First-principles data

B2 titanium monoaluminide | PBE | conventional cell volume 32.38 Å³ | number of atoms in the cell 2